Task: estimate the GFN1-xTB (tight binding) result for SiGe [P3m1].
Answer: volume of the unit cell 138.6 Å³, number of formula units Z 3 and volume per atom 23.09 Å³

Task: estimate the PET-OMAD-S (machine-learned potential) result for Sr2PdAg [P4/mmm].
Answer: unit-cell volume (Z = 1) 105.1 Å³

Q: What does DFT (r2SCAN) give for Ca2Al2Ge2Te [P6_3mc]?
A: The cell volume V is 343.6 Å³ and the number of formula units Z is 2.

Q: What does DFT-PBEsol give for TaNbMo2Ir4Si4 [Pm]?
A: The conventional cell volume is 171.8 Å³ and the number of formula units Z is 1.